LaV3O9 [C2221]; r2SCAN (remark: signs depend on the cell's orientation); electronic EO coefficient r41^el 0.71 pm/V; electronic EO coefficient r52^el 0.69 pm/V; electronic EO coefficient r63^el 0.62 pm/V